Simulation summary

GaSnON in Pca21 by r2SCAN+rVV10 -> E_above_hull 76 meV/atom, energy of cohesion 4.55 eV per atom, crystal density 5.81 g/cc, formation energy with SOC -1.008 eV per atom
YTiBO5 in C2/c by r2SCAN meta-GGA -> E_above_hull 79 meV/atom, energy of cohesion 6.93 eV per atom, crystal density 4.61 g/cc
CdCON2H4Cl2 in P-1 by r2SCAN+rVV10 -> average Bader volume of Cd 15.6 Å3, average Bader volume of C 4.0 Å3, average Bader volume of O 16.1 Å3, average Bader volume of N 16.9 Å3, average Bader volume of H 3.1 Å3, average Bader volume of Cl 29.2 Å3
YAuSn in P63mc by r2SCAN+SOC (remark: The undoped crystal's own electrons and holes change the coefficient by 10 μV/K or more up to 10²⁰ per cm³ at 300 K, up to 10²⁰ at 600 K and up to 10²⁰ at 900 K, and the second set's often at heavier doping and lower temperature too. Those values, of which some even have their sign reversed, hang on the overlap, and on giving electrons and holes the same relaxation time. r2SCAN can close a real gap. HSE06 gives these bands no gap) -> intrinsic thermopower at 300 K with a scattering rate proportional to the density of states 99 μV K⁻¹, intrinsic thermopower at 600 K with a scattering rate proportional to the density of states 93 μV K⁻¹, intrinsic thermopower at 900 K with a scattering rate proportional to the density of states 66 μV K⁻¹
NaLuGeO4 in Pnma by r2SCAN meta-GGA -> energy separation between the two highest valence bands 0.00 eV
trigonal ZrSe2(0001)/trigonal HfS2(0001) interface by r2SCAN+rVV10 -> W_sep 0.33 J/m2, d_min (film–substrate) 3.66 angstrom, interface dipole barrier 0.07 eV
cubic KY3F10, Hf incorporated on the Y sublattice (Hf_Y) by r2SCAN with HSE06 band edges -> (+/0) donor level above the valence band 7.76 eV, donor ionization energy (+/0) 1.41 eV, acceptor ionization energy (0/-) 8.05 eV, (0/-) acceptor level below the conduction band 1.11 eV
HfNi2Si2 in I4/mmm, uniaxially strained by +1% along [001] by revTPSS -> average DOS within approximately ±0.2 eV of the Fermi level 0.550 states/eV per atom, strain energy per atom 0.627 meV/atom, uniaxial tensile stress (negative in compression) 1.727 GPa
MgAs2S4 in C2/m by r2SCAN+rVV10 -> E_above_hull 53 meV/atom, energy of cohesion 3.45 eV per atom, crystal density 3.31 g/cc
Ni4Ir2GaSi in P-4m2 by r2SCAN meta-GGA -> Ni 3d contribution to N(EF) in states per eV per Ni atom 1.18, Ir 5d contribution to N(EF) in states per eV per Ir atom 0.80, Ga 4s contribution to N(EF) in states per eV per Ga atom 0.029, Ga 4p contribution to N(EF) in states per eV per Ga atom 0.18, Si 3p contribution to N(EF) in states per eV per Si atom 0.17
GaRuO4 in I41md by HSE06 hybrid DFT -> average altermagnetic splitting ⟨ΔE⟩ from HSE06 0.121 eV
Al1.25Co0.75O3 in R-3c, random mixed crystal by r2SCAN meta-GGA -> average first-neighbour Al–O interatomic distance 1.91 angstrom, average first-neighbour Co–O interatomic distance 1.91 angstrom
Si0.59375Ge0.40625/Ge, coherently strained to (001)-oriented Ge by HSE06+SOC -> conduction band lineup (Ge measured from Si0.59375Ge0.40625) 0.432 eV, valence band lineup (Si0.59375Ge0.40625 measured from Ge) -0.330 eV, computed bandgap of Si0.59375Ge0.40625 0.614 eV, computed bandgap of Ge 0.716 eV
bct Pa(110)/cubic Fe4N(111) interface by r2SCAN+rVV10 -> W_sep 4.12 J/m2, d_min (film–substrate) 2.34 angstrom, work function of Pa minus that of Fe4N -1.89 eV
rhombohedral NaInSe2(10-14)/tetragonal PbClF(001) interface by r2SCAN+rVV10 -> W_sep 0.581 J/m2, d_min (film–substrate) 2.67 angstrom, interface dipole barrier -0.417 eV
(NO)(SO3F) in P1 by rev-vdW-DF2 -> formation enthalpy -0.97 eV per atom